Calculated properties

TaMoTe4 in Pmn2_1 was studied in r2SCAN+rVV10, where its Vzz(Ta) equals -8.51 ×10²¹ V/m², its quadrupole asymmetry parameter for tantalum equals 0.77, its size of the Ta NMR quadrupolar coupling CQ equals 652 MHz, its highest NQR transition frequency for Ta equals 131 MHz, its Vzz(Mo) equals -7.70 ×10²¹ V/m² and its quadrupole asymmetry parameter for molybdenum equals 0.85. Rb3KAg2H6 in P-3m1 was studied in r²SCAN, where its Vzz(K) equals -0.62 ×10²¹ V/m², its quadrupole asymmetry parameter for potassium equals 0.00, its size of the K NMR quadrupolar coupling CQ equals 0.897 MHz, its highest NQR transition frequency for K equals 0.449 MHz, its Vzz(Ag) equals 36.4 ×10²¹ V/m² and its quadrupole asymmetry parameter for silver equals 0.00.